Calculated properties

| Crystal | Symmetry | Functional | Remark | Formation energy from the elements [eV per atom] | measured |
|---|---|---|---|---|---|
| B33 ZrPt | - | r2SCAN+rVV10, corrected for spin-orbit coupling | - | -1.2 | formation enthalpy = -190 kJ/mol, or -0.99 eV/atom |
| HfZrAsP | R3m, rhombohedral | PBEsol+SOC | doubtful: it includes the strain energy of another functional's geometry | -1.3 | - |
| LaZrC | Pmmn, orthorhombic | optB88-vdW | - | -0.5 | - |
| Al₂Ir | I4₁/amd, tetragonal | DFT (PBEsol) | - | -0.6 | - |
| InTiF₆ | P-1, triclinic | r2SCAN+U | - | -3.2 | - |
| Ca₆Ag₂Au | Immm, orthorhombic | r2SCAN meta-GGA | - | -0.3 | - |
| Au₃CuIn₂Sn₆ | P-3m1, trigonal | DFT (PBEsol) | - | -0.1 | - |
| YHf3N4 | C2/m | r2SCAN meta-GGA | - | -1.9 | - |